Formula, Symmetry, Functional, N(EF) [per eV per atom]
intermetallic Y4AgIn3, P4/mmm, DFT (r2SCAN), 0.60
YbCo(OH)2Cl2, Pm, r²SCAN+U+rVV10, 0.85
intermetallic Mn2Bi3, R-3c, DFT (r2SCAN), 0.52
barium magnesium zinc germanide Ba2Mg3ZnGe4, P-4m2, DFT (r2SCAN), 0.21
manganese iron selenide MnFeSe4, P2/m, r²SCAN+rVV10, 0.31
intermetallic TbBe13, Fm-3c, DFT (r2SCAN), 0.18
MgCu5Al2, P4/mmm, DFT (r2SCAN), 0.24
intermetallic Sr5PdAg2, Pbam, DFT (r2SCAN), 0.64
yttrium rhodium silicide Y3Rh2Si3, Cmcm, DFT (r2SCAN), 0.47
intermetallic MgAg2Zn10, Fmmm, DFT (r2SCAN), 0.25
barium iridium boride Ba2Ir5B4, Fmmm, DFT (r2SCAN), 0.36
Ru2PdPt8, C2/m, DFT (r2SCAN), 1.24
intermetallic Nb6Al7, R-3m, DFT (r2SCAN), 0.66
ScNb2Ru5B2, Cmmm, DFT (r2SCAN), 0.40
intermetallic Sc3ZrGa12, P4/mmm, DFT (r2SCAN), 0.37
Hf4MnIn, C2/c, DFT (r2SCAN), 0.84
VOs, Pm-3m, DFT (r2SCAN), 0.76
strontium copper silver nitride Sr2CuAgN, P4/mmm, DFT (r2SCAN), 0.38
scandium silicide Sc5Si3, I4/mcm, DFT (r2SCAN), 0.89
intermetallic La4Co2Ag5, P2/m, DFT (r2SCAN), 0.71
Y2Au3Si, Pmm2, DFT (r2SCAN), 0.40
La3RhAg2, Cmmm, DFT (r2SCAN), 0.86
Sr5GeSi2, I4/mcm, DFT (r2SCAN), 0.28
intermetallic Ca2LaPd4Ga2, C2/m, DFT (r2SCAN), 0.49
Hf2TiNiRh2Al3, Amm2, DFT (r2SCAN), 0.37
YAu4Bi, F-43m, DFT (r2SCAN), 0.13
intermetallic Hf2Pd3, C2/m, DFT (r2SCAN), 0.44
yttrium iron silicide YFeSi, Pnma, DFT (r2SCAN), 0.39
Y2PdPt3Al4, P-4m2, DFT (r2SCAN), 0.70
intermetallic Sc2Ga3Al3, Pmmm, DFT (r2SCAN), 0.32
Pd3Cu, I4/mmm, DFT (r2SCAN), 1.06
Sc6SnAs3P2, C2/m, DFT (r2SCAN), 0.22